{"formula": "GaRuZr", "sg": "P6̄2m", "xc": "r2SCAN meta-GGA", "electron occupation of the 4d subshell per zirconium atom": 3.0, "band center ε_4d − EF of occupied Zr states [eV]": -2.26, "electron occupation of the 4d subshell per ruthenium atom": 7.3, "band center ε_4d − EF of occupied Ru states [eV]": -2.33, "electron occupation of the 4s subshell per gallium atom": 1.1, "band center ε_4s − EF of occupied Ga states [eV]": -7.08}
{"formula": "Ni7GeSi2", "sg": "I4/mmm", "xc": "r2SCAN meta-GGA", "electron occupation of the 3d subshell per nickel atom": 8.9, "band center ε_3d − EF of occupied Ni states [eV]": -2.27, "electron occupation of the 4s subshell per germanium atom": 1.5, "band center ε_4s − EF of occupied Ge states [eV]": -10.02, "electron occupation of the 4p subshell per germanium atom": 3.2, "band center ε_4p − EF of occupied Ge states [eV]": -4.79}
{"formula": "TiMg₃SrN₄", "sg": "Cm", "xc": "r2SCAN meta-GGA", "electron occupation of the 3d subshell per titanium atom": 2.3, "mean energy of the filled titanium 3d states measured from the valence band edge [eV]": -2.50, "electron occupation of the 2p subshell per nitrogen atom": 4.7, "mean energy of the filled nitrogen 2p states measured from the valence band edge [eV]": -1.82}
{"formula": "PaCrHg₂O₆", "sg": "R3̄", "xc": "r²SCAN+U", "electron occupation of the 5f subshell per protactinium atom": 1.5, "mean energy of the filled protactinium 5f states measured from the valence band edge [eV]": -2.58, "electron occupation of the 2p subshell per oxygen atom": 4.9, "mean energy of the filled oxygen 2p states measured from the valence band edge [eV]": -2.97}
{"formula": "Sn₂NaSbBr₈", "sg": "P2/m", "xc": "r²SCAN+rVV10", "electron occupation of the 4p subshell per bromine atom": 5.4, "mean energy of the filled bromine 4p states measured from the valence band edge [eV]": -2.79}
{"formula": "SrGa2Al2", "sg": "I4/mmm", "xc": "r2SCAN meta-GGA", "electron occupation of the 4s subshell per gallium atom": 1.1, "band center ε_4s − EF of occupied Ga states [eV]": -7.12, "electron occupation of the 4p subshell per gallium atom": 2.6, "band center ε_4p − EF of occupied Ga states [eV]": -3.15, "electron occupation of the 3p subshell per aluminum atom": 2.1, "band center ε_3p − EF of occupied Al states [eV]": -3.87}
{"formula": "C13H19ClGeN2", "sg": "P-1", "xc": "r²SCAN+rVV10", "electron occupation of the 4p subshell per germanium atom": 1.6, "mean energy of the filled germanium 4p states measured from the valence band edge [eV]": -2.67, "electron occupation of the 2p subshell per carbon atom": 2.9, "mean energy of the filled carbon 2p states measured from the valence band edge [eV]": -5.38, "electron occupation of the 3p subshell per chlorine atom": 5.5, "mean energy of the filled chlorine 3p states measured from the valence band edge [eV]": -2.40}
{"formula": "SnGaInZn", "sg": "F4̄3m", "xc": "r2SCAN meta-GGA", "electron occupation of the 3d subshell per zinc atom": 10, "band center ε_3d − EF of occupied Zn states [eV]": -7.53, "electron occupation of the 5s subshell per indium atom": 1.4, "band center ε_5s − EF of occupied In states [eV]": -4.63, "electron occupation of the 5p subshell per indium atom": 1.9, "band center ε_5p − EF of occupied In states [eV]": -4.19}
{"formula": "Cu7O4(TeO4)2(SO4)2", "sg": "P-1", "xc": "r2SCAN meta-GGA", "electron occupation of the 3p subshell per sulfur atom": 1.2, "band center ε_3p − EF of occupied S states [eV]": -7.10, "electron occupation of the 2p subshell per oxygen atom": 4.9, "band center ε_2p − EF of occupied O states [eV]": -3.72}
{"formula": "Zr₂AcF₁₁", "sg": "Ibam", "xc": "r2SCAN meta-GGA", "electron occupation of the 6d subshell per actinium atom": 0.8, "mean energy of the filled actinium 6d states measured from the valence band edge [eV]": -2.09, "electron occupation of the 5f subshell per actinium atom": 0.4, "mean energy of the filled actinium 5f states measured from the valence band edge [eV]": -1.46, "electron occupation of the 4d subshell per zirconium atom": 1.4, "mean energy of the filled zirconium 4d states measured from the valence band edge [eV]": -2.75}
{"formula": "ZnMg₁₄Si", "sg": "Amm2", "xc": "r2SCAN meta-GGA", "electron occupation of the 3d subshell per zinc atom": 10, "band center ε_3d − EF of occupied Zn states [eV]": -7.44, "electron occupation of the 3p subshell per silicon atom": 4.1, "band center ε_3p − EF of occupied Si states [eV]": -2.81}
{"formula": "Sn₃Ti₂Zr₃", "sg": "P6₃/mcm", "xc": "r2SCAN meta-GGA", "electron occupation of the 4d subshell per zirconium atom": 3.1, "band center ε_4d − EF of occupied Zr states [eV]": -1.74, "electron occupation of the 3d subshell per titanium atom": 2.9, "band center ε_3d − EF of occupied Ti states [eV]": -1.30, "electron occupation of the 5s subshell per tin atom": 1.3, "band center ε_5s − EF of occupied Sn states [eV]": -8.06}
{"formula": "Bi₃AcS₆", "sg": "P2₁/m", "xc": "r²SCAN+rVV10", "electron occupation of the 3p subshell per sulfur atom": 4.7, "mean energy of the filled sulfur 3p states measured from the valence band edge [eV]": -2.08}
{"formula": "Al2SnO(BO3)2", "sg": "R32", "xc": "r2SCAN meta-GGA", "electron occupation of the 3p subshell per aluminum atom": 0.7, "mean energy of the filled aluminum 3p states measured from the valence band edge [eV]": -4.24, "electron occupation of the 5s subshell per tin atom": 1.9, "mean energy of the filled tin 5s states measured from the valence band edge [eV]": -3.42, "electron occupation of the 5p subshell per tin atom": 0.8, "mean energy of the filled tin 5p states measured from the valence band edge [eV]": -3.90}
{"formula": "Pa₂Rb₃H₂O₅", "sg": "I4/mmm", "xc": "r2SCAN meta-GGA", "electron occupation of the 2p subshell per oxygen atom": 4.7, "band center ε_2p − EF of occupied O states [eV]": -5.20, "electron occupation of the 1s subshell per hydrogen atom": 1.4, "band center ε_1s − EF of occupied H states [eV]": -3.84}
{"formula": "InNiGd", "sg": "P6̄2m", "xc": "r2SCAN meta-GGA", "electron occupation of the 5s subshell per indium atom": 1.1, "band center ε_5s − EF of occupied In states [eV]": -5.86, "electron occupation of the 5p subshell per indium atom": 2.3, "band center ε_5p − EF of occupied In states [eV]": -2.44}